First-principles data

With r2SCAN+rVV10, we obtain for Rb2AgCl7 (C2/m) an electron density of states mass of 2.9 m_e, an effective density of conduction states at 300 K of 1.2e+20 per cm³, a distance to the next conduction band of 1.96 eV, a hole mass of 2.0 m_e, a hole density of states mass of 2.4 m_e and an effective density of valence states at 300 K of 9.5e+19 per cm³. Calculations on BaAlNbO5 (C2/c) with r²SCAN yield an electron density of states mass of 5.9 m_e, an effective density of conduction states at 300 K of 3.6e+20 per cm³, a distance to the next conduction band of 0.02 eV, a hole mass of 2.4 m_e, a hole density of states mass of 4.4 m_e and an effective density of valence states at 300 K of 2.4e+20 per cm³. With r2SCAN+rVV10, we obtain for Na2Pb3USe6 (C2/m) an electron density of states mass of 11 m_e, an effective density of conduction states at 300 K of 9.7e+20 per cm³, a distance to the next conduction band of its spin of 0.01 eV, a hole mass of 1.6 m_e, a hole density of states mass of 1.2 m_e and an effective density of valence states at 300 K of 3.3e+19 per cm³. Calculations on CsRbZnF5 (Pmmm) with r²SCAN yield an electron density of states mass of 25 m_e, an effective density of conduction states at 300 K of 3.1e+21 per cm³, a hole mass of 2.4 m_e, a hole density of states mass of 7.0 m_e, an effective density of valence states at 300 K of 4.6e+20 per cm³ and a distance to the next valence band of its spin of 0.64 eV.